Simulation summary

At the r2SCAN level, CuAgCa2P2 (P-6m2) shows a lowest q = 0 optical phonon frequency ν_opt (minus sign if imaginary) of 74.75 cm⁻¹. At the r2SCAN+DMFT at 600 K with a fixed double counting level, RuMnLa2P2O2 (P-4m2) (double counting: fixed, bands: r2scan, kelvin: 600) shows a DMFT magnetic-ion character of the band-edge states (lesser of the two edge values, 0 if there is no gap or a broad band defines it) of 0.00 %. According to r2SCAN, α-zinc orthosilicate has a direction-averaged CLTE at 300 K (full QHA with r2SCAN) of 0.5 ×10⁻⁶ K⁻¹ and a percentage of the positive CTE contribution offset by negative-Grüneisen modes at 300 K (r2SCAN) of 83 %. When it is measured, the linear thermal expansion coefficient is 3.18 10⁻⁶/K (298 to 1273 K). According to r2SCAN, GaAu3Sr2 (Pmm2) has a lowest q = 0 optical phonon frequency ν_opt (minus sign if imaginary) of 48.64 cm⁻¹. According to r2SCAN+rVV10, manganese disulphide (P-3m1) has a maximum atom-resolved spin moment of 3.161 μB. Measurements on MnS2 (Pa-3) find an ordered moment of 5 μB (for Mn, 4.2 K). According to r2SCAN with spin–orbit coupling, IrSrF5 (C2/c) has an energy separation of the spin-split valence bands of 0.00 meV, a valence-band linear Rashba/Dresselhaus spin-splitting coefficient of 0.00 eV Å, a CB spin splitting of 0.00 meV and a spin-splitting coefficient α_CB of 0.00 eV Å. According to r2SCAN, LaAl3B4O12 (R32) has an electron Fröhlich coupling constant of 9.40, a Fröhlich coupling constant α for holes of 5.51 and a mean longitudinal optical phonon energy of 59 meV. At the r2SCAN level, Ra4NaB3N6 (Im-3m) shows an electron density-of-states effective mass of 0.31 m_0, a conduction band effective density of states N_c at 300 K of 4.4e+18 cm^-3, an energy distance from the lowest conduction band to the next of 0.62 eV, a hole mass of 1.1 m_0, a hole density-of-states effective mass of 2.2 m_0 and an effective density of states at the valence band edge at 300 K of 8.1e+19 cm^-3.